Crystal	Symmetry	Method	Remark	Highest zone-center phonon frequency [cm⁻¹]
HgMg3O4	P-4m2	r2SCAN	without LO-TO splitting	625
Y2NiPtC	P4/mmm	PBEsol	without LO-TO splitting	861